r2SCAN+rVV10 predicts that a-La0.5Ta0.5O2 (remark: a learned potential made the glass) has a density of 7.261 g/cm3, a Young's modulus of 88.1 GPa, an average coordination number of the cations of 6.58, a bond length (mean) of 2.272 Å and an E_form of -3.45 eV atom⁻¹.
r2SCAN+rVV10 predicts that Ni2BiS (Pmma) has a density of 8.48 g/cm3, a formation energy with respect to competing phases of 48 meV atom⁻¹, a cohesive energy of 4.11 eV atom⁻¹ and a D(E_F) of 0.54 per eV per atom.